Calculations on MgPd5Al (P4/mmm) with r²SCAN yield an energy above the hull (EAH) of 97 meV per atom, a cohesive energy of the solid of 4.22 eV/atom, an electronic DOS g(E_F) of 0.43 per eV per atom, a γ_band of 7.07 mJ/(mol K²) and a volumetric mass density of 8.82 g/cm3.

Calculations on MgPdAu6 (P-6m2) with r²SCAN yield an energy above the hull (EAH) of 31 meV per atom, a cohesive energy of the solid of 3.53 eV/atom, an electronic DOS g(E_F) of 0.36 per eV per atom, a γ_band of 6.72 mJ/(mol K²), a volumetric mass density of 15.96 g/cm3 and a formation energy per atom including spin-orbit coupling of -0.243 eV/atom.

With r²SCAN, we obtain for Y2Sc3Ni2 (C2/m) an energy above the hull (EAH) of 39 meV per atom, a cohesive energy of the solid of 4.47 eV/atom, an electronic DOS g(E_F) of 1.05 per eV per atom, a γ_band of 17.43 mJ/(mol K²) and a volumetric mass density of 4.60 g/cm3.

Calculations on Y2AgTe (Cmcm) with r2SCAN+rVV10 yield an energy above the hull (EAH) of 21 meV per atom, a cohesive energy of the solid of 4.52 eV/atom, an electronic DOS g(E_F) of 0.57 per eV per atom, a γ_band of 5.36 mJ/(mol K²), a volumetric mass density of 6.39 g/cm3 and a formation energy per atom including spin-orbit coupling of -0.924 eV/atom.